Simulation summary

| crystal | space group | theory | result |
|---|---|---|---|
| CsHS2O7 | P-1 | r2SCAN | conduction-band Fröhlich electron–phonon coupling constant 4.51; electron-polaron binding energy Eb 170 meV; polaronic electron mass 1.8 mₑ; Frohlich coupling strength for holes 21.8; average LO phonon energy 35 meV |
| SrAgBiS3 | P21/m | r2SCAN+rVV10 and r2SCAN | conduction-band Fröhlich electron–phonon coupling constant 1.71; electron-polaron binding energy Eb 49 meV; polaronic electron mass 0.65 mₑ; Frohlich coupling strength for holes 3.52; hole polaron binding energy 104 meV |
| RbCO2N5 | Cc | r2SCAN | conduction-band Fröhlich electron–phonon coupling constant 18.4; Frohlich coupling strength for holes 25.4; average LO phonon energy 18 meV |
| SrSn3S4 | Pm | r2SCAN+rVV10 and r2SCAN | conduction-band Fröhlich electron–phonon coupling constant 0.641; electron-polaron binding energy Eb 18 meV; polaronic electron mass 0.27 mₑ; Frohlich coupling strength for holes 0.832; hole polaron binding energy 23 meV; polaron mass for holes 0.38 mₑ |
| LuAP (LuAlO3) | Imma | r2SCAN | conduction-band Fröhlich electron–phonon coupling constant 2.74; electron-polaron binding energy Eb 184 meV; polaronic electron mass 1.3 mₑ; average LO phonon energy 64 meV |
| strontium hafnate (SrHfO3) | P4/mbm | r2SCAN | conduction-band Fröhlich electron–phonon coupling constant 2.68; electron-polaron binding energy Eb 171 meV; polaronic electron mass 0.96 mₑ; Frohlich coupling strength for holes 4.58; hole polaron binding energy 302 meV; average LO phonon energy 62 meV |
| SrCaMgP2 | Cmc21 | r2SCAN+rVV10 and r2SCAN | conduction-band Fröhlich electron–phonon coupling constant 0.954; electron-polaron binding energy Eb 34 meV; polaronic electron mass 0.45 mₑ; Frohlich coupling strength for holes 1.14; hole polaron binding energy 42 meV; polaron mass for holes 0.70 mₑ |
| Sr3AgBiO6 | R-3c | r2SCAN | conduction-band Fröhlich electron–phonon coupling constant 2.05; electron-polaron binding energy Eb 101 meV; polaronic electron mass 0.64 mₑ; Frohlich coupling strength for holes 6.95; average LO phonon energy 48 meV |
| Sr2CaP2 | Cmc21 | r2SCAN+rVV10 and r2SCAN | conduction-band Fröhlich electron–phonon coupling constant 1.28; electron-polaron binding energy Eb 40 meV; polaronic electron mass 0.57 mₑ; Frohlich coupling strength for holes 1.63; hole polaron binding energy 52 meV; polaron mass for holes 0.90 mₑ |
| Ca3MgO4 | Cmmm | r2SCAN | conduction-band Fröhlich electron–phonon coupling constant 2.69; electron-polaron binding energy Eb 189 meV; polaronic electron mass 1.1 mₑ; Frohlich coupling strength for holes 4.11; hole polaron binding energy 296 meV; polaron mass for holes 4.4 mₑ |
| SrCaZnAs2 | Cmc21 | r2SCAN+rVV10 and r2SCAN | conduction-band Fröhlich electron–phonon coupling constant 0.702; electron-polaron binding energy Eb 18 meV; polaronic electron mass 0.37 mₑ; Frohlich coupling strength for holes 0.759; hole polaron binding energy 20 meV; polaron mass for holes 0.63 mₑ |
| Ba2MgP2 | Cmc21 | r2SCAN+rVV10 and r2SCAN | conduction-band Fröhlich electron–phonon coupling constant 1.01; electron-polaron binding energy Eb 33 meV; polaronic electron mass 0.57 mₑ; Frohlich coupling strength for holes 1.20; hole polaron binding energy 39 meV; polaron mass for holes 0.81 mₑ |
| Bi2(SeO4)(TeO3)2 | C2/c | r2SCAN | conduction-band Fröhlich electron–phonon coupling constant 4.66; electron-polaron binding energy Eb 200 meV; average LO phonon energy 40 meV |
| bütschliite K2Ca(CO3)2 | - | r2SCAN | conduction-band Fröhlich electron–phonon coupling constant 4.06; electron-polaron binding energy Eb 215 meV; polaronic electron mass 2.1 mₑ; Frohlich coupling strength for holes 7.57; average LO phonon energy 51 meV |
| Sr2GaAlS5 | Cmc21 | r2SCAN | conduction-band Fröhlich electron–phonon coupling constant 1.98; electron-polaron binding energy Eb 64 meV; polaronic electron mass 0.71 mₑ; Frohlich coupling strength for holes 2.64; hole polaron binding energy 86 meV; polaron mass for holes 1.8 mₑ |
| Bi4Te3S3 | R3m | r2SCAN+rVV10 and r2SCAN | conduction-band Fröhlich electron–phonon coupling constant 0.559; electron-polaron binding energy Eb 12 meV; polaronic electron mass 0.28 mₑ; average LO phonon energy 22 meV |